{"compound": "RuAl(100) grown on CoO(100)", "method": "r2SCAN+rVV10", "smallest cross-interface atomic separation [Å]": 2.06, "interfacial dipole [eV]": 0.643}
{"compound": "Ra(100) grown on trigonal La2O3(01-11)", "method": "r2SCAN+rVV10", "smallest cross-interface atomic separation [Å]": 2.63, "interfacial dipole [eV]": 0.68}
{"compound": "LaMg3(100) grown on Bi2Te3(0001)", "method": "r2SCAN+rVV10", "smallest cross-interface atomic separation [Å]": 2.76}
{"compound": "Cmcm Hf3AlN(001) on Cm B4C(010)", "method": "r2SCAN+rVV10", "smallest cross-interface atomic separation [Å]": 1.44, "interfacial dipole [eV]": -0.525}
{"compound": "Cu2GeTe3(010) grown on MgSiAs2(100)", "method": "r2SCAN+rVV10", "smallest cross-interface atomic separation [Å]": 2.29, "interfacial dipole [eV]": -0.26}
{"compound": "Al(100) grown on RbTbSe2(10-14), lattice match 2", "method": "r2SCAN+rVV10", "smallest cross-interface atomic separation [Å]": 2.60, "interfacial dipole [eV]": 1.17}
{"compound": "CaAg(001) grown on NaF(100)", "method": "r2SCAN+rVV10", "smallest cross-interface atomic separation [Å]": 2.33, "interfacial dipole [eV]": 2.10}
{"compound": "TaC(100) grown on SiC(110) (F-43m)", "method": "r2SCAN+rVV10", "smallest cross-interface atomic separation [Å]": 1.53, "interfacial dipole [eV]": -1.39}
{"compound": "ZrSi2(010) grown on Ca3BN3(110)", "method": "r2SCAN+rVV10", "smallest cross-interface atomic separation [Å]": 2.11}
{"compound": "Cr(100) grown on Si(100)", "method": "r2SCAN+rVV10", "smallest cross-interface atomic separation [Å]": 2.33, "interfacial dipole [eV]": -0.92}
{"compound": "HoTe(100) grown on Si(100)", "method": "r2SCAN+rVV10", "smallest cross-interface atomic separation [Å]": 2.86, "interfacial dipole [eV]": -1.45}
{"compound": "SrGa4(101) grown on RbHoS2(10-14)", "method": "r2SCAN+rVV10", "smallest cross-interface atomic separation [Å]": 2.37, "interfacial dipole [eV]": 1.49}
{"compound": "Fm-3m Pt(111) on P-3m1 BaMg2Sb2(0001)", "method": "r2SCAN+rVV10", "smallest cross-interface atomic separation [Å]": 2.57, "interfacial dipole [eV]": 2.39}
{"compound": "Au(111) grown on TiO2(110) (P42/mnm)", "method": "r2SCAN+rVV10", "smallest cross-interface atomic separation [Å]": 2.48, "interfacial dipole [eV]": -0.02}
{"compound": "AlGaAs2(001) [zincblende (100)] grown on CdSnP2(100), lattice match 4", "method": "r2SCAN+rVV10", "min. cross-interface atomic distance [Å]": 2.34}
{"compound": "La2SiO5(100) grown on trigonal SiO2(01-11)", "method": "r2SCAN+rVV10", "smallest cross-interface atomic separation [Å]": 1.62}